[r2SCAN] Ga9Ir2 [P2_1/c]: E_hull = 1 meV/atom, E_coh = 3.93 eV per atom, density of states at the Fermi level = 0.20 per eV per atom, Sommerfeld constant without mass enhancement = 5.3 mJ/(mol K²), density ρ = 9.30 g cm⁻³, heat of formation with spin-orbit effects included = -0.302 eV per atom [observed: Ga9Ir2 (Rh2Ga9 type, Pc): Sommerfeld coefficient = 6.9 mJ/(mol K²)]
[r2SCAN] Ga3MnY2 [P6_3/mmc]: E_hull = 64 meV/atom, E_coh = 3.91 eV per atom, density of states at the Fermi level = 0.57 per eV per atom, Sommerfeld constant without mass enhancement = 7.98 mJ/(mol K²), density ρ = 6.30 g cm⁻³
[r2SCAN] GaZn5Sc2 [Cmcm]: E_hull = 52 meV/atom, E_coh = 2.66 eV per atom, density of states at the Fermi level = 0.48 per eV per atom, Sommerfeld constant without mass enhancement = 8.96 mJ/(mol K²), density ρ = 6.01 g cm⁻³
[r2SCAN] Ta3CrS6 [P6_322]: E_hull = 0.0 meV/atom, E_coh = 5.77 eV per atom, density of states at the Fermi level = 0.17 per eV per atom, Sommerfeld constant without mass enhancement = 3.9 mJ/(mol K²), density ρ = 7.44 g cm⁻³, heat of formation with spin-orbit effects included = -1.255 eV per atom
[r2SCAN] AuBa3Si2 [P2_1/c]: E_hull = 83 meV/atom, E_coh = 3.68 eV per atom, density of states at the Fermi level = 0.49 per eV per atom, Sommerfeld constant without mass enhancement = 6.96 mJ/(mol K²), density ρ = 5.56 g cm⁻³, heat of formation with spin-orbit effects included = -0.541 eV per atom
[r2SCAN] Rh2UGe2 [I4/mmm]: E_hull = 0.0 meV/atom, E_coh = 5.55 eV per atom, density of states at the Fermi level = 0.71 per eV per atom, Sommerfeld constant without mass enhancement = 8.40 mJ/(mol K²), density ρ = 11.06 g cm⁻³, heat of formation with spin-orbit effects included = -0.722 eV per atom [observed: Rh2UGe2 (phase not stated): Sommerfeld coefficient = 305 mJ/(mol K²)]
[r²SCAN+U] Pu4KCl12 [Im-3]: E_hull = 63 meV/atom, density of states at the Fermi level = 0.59 per eV per atom, Sommerfeld constant without mass enhancement = 23.6 mJ/(mol K²), density ρ = 4.16 g cm⁻³, D(EF) with spin-orbit interaction = 0.66 per eV per atom
[r2SCAN] ZrTi2Nb2 [P2/c]: E_hull = 92 meV/atom, E_coh = 5.49 eV per atom, density of states at the Fermi level = 1.28 per eV per atom, Sommerfeld constant without mass enhancement = 15.15 mJ/(mol K²), density ρ = 6.62 g cm⁻³